Calculated properties

r2SCAN predicts that orthorhombic HfZr2NiAg2Al3 (space group Amm2) has a quadrupole coupling size (Zr) of 22.2 MHz, a highest NQR line (Zr) of 6.18 MHz, a field gradient Vzz (Ni) of -2.75 ×10²¹ V/m², a field gradient's asymmetry (Ni) of 0.13, a quadrupole coupling size (Ni) of 10.8 MHz and a highest NQR line (Ni) of 5.41 MHz. HSE06 predicts that the (011) surface of Na2TiCl4 (space group Pbam) (ending in NaCl over Cl, from the bulk band edges) has a surface electron affinity of 1.67 eV.